compound, symmetry, theory, "unit cell volume (hexagonal axes, 30 atoms) [Å³]"
HfZnO₃, "R3c, no. 161", SevenNet-0 (machine-learned potential), 354.9